DFT results

With PET-OMAD-S (machine-learned potential), we obtain for Sc2GaN3 (space group Immm) (remark: without LO-TO splitting) a highest Γ-point phonon frequency of 606 cm⁻¹.
With r2SCAN meta-GGA, we obtain for Nb2Cr3Fe (space group R-3m) a shear elastic modulus of 79.0 GPa, an E-modulus of 211 GPa, a negative ratio of transverse to axial strain of 0.34, a mass per unit volume of 8.00 g/cm3, a bulk modulus B of 216 GPa and a universal elastic anisotropy index of 0.13.
Calculations on Hf4FeRh3 (space group P4/mmm) with r2SCAN meta-GGA yield an E_f of -0.7 eV/atom.
With r²SCAN with HSE06's shift, we obtain for amorphous Ti87Te13 oxide (remark: a learned potential made the glass) a calculated optical band gap (Tauc) of 3.77 eV and a refractive index at 633 nm of 2.418.